Pd6PH3 (P4mm), spin-orbit: if heavy | isotropic Eliashberg theory in r2SCAN | superconducting temperature by isotropic Eliashberg theory 5.5 K